Calculated properties

[LDA] tetragonal AlBO4Zn in I-4: cell volume (Z = 2) = 138.0 Å³
[r2SCAN] V3NbAl2N2 in P3m1: unit cell volume (Z = 1) = 97.17 Å³, volume per atom = 12.15 Å³